## CaBi$_{2}$ [Cmcm, orthorhombic]
r2SCAN+rVV10 results
volume of the conventional unit cell (Z = 4): 366.6 Å³
volume per atom: 30.55 Å³

## FeNi8Ag2 [C2/m]
EAM (force field) results
cell volume: 272.8 Å³
number of atoms in the cell: 22
volume per atom: 12.40 Å³

## TaAl [Pm$\bar{3}$m, cubic]
r2SCAN meta-GGA results
cell volume (Z = 1): 33.01 Å³
volume per atom: 16.51 Å³

## Y3MgCu4 [R-3m]
r2SCAN meta-GGA results
conventional cell volume (hexagonal axes, 24 atoms): 468.7 Å³
volume per atom: 19.53 Å³

## Cd$_{8}$S$_{6}$SeTe [R3m, rhombohedral]
r2SCAN meta-GGA results
unit cell volume (hexagonal axes, 48 atoms): 1292 Å³

## CsNaPtP$_{2}$ [Cmcm, orthorhombic]
r2SCAN+rVV10 results
unit cell volume (20 atoms): 497.8 Å³

## Pd5GaP [P4/mmm]
r2SCAN meta-GGA results
volume of the conventional unit cell: 103.2 Å³
number of formula units Z: 1
volume per atom: 14.75 Å³

## La$_{2}$BCl [R$\bar{3}$m, rhombohedral]
AM05 results
volume of the conventional unit cell (hexagonal axes, Z = 3): 296.7 Å³

## CaAgSn [P63mc]
r2SCAN meta-GGA results
conventional cell volume: 146.9 Å³
number of atoms in the cell: 6

## B8 AlAs
OFR2 results
volume of the conventional unit cell: 72.05 Å³
number of formula units Z: 2

## GdIrSi$_{3}$ [I4mm, tetragonal]
DFT (PBEsol) results
cell volume (10 atoms): 169.3 Å³

## ordered Ga$_{0.75}$In$_{0.25}$N [I4/mmm, tetragonal]
MACE-MPA-0 (machine-learned potential) results
unit cell volume: 169.9 Å³
number of atoms in the cell: 16
volume per atom: 10.62 Å³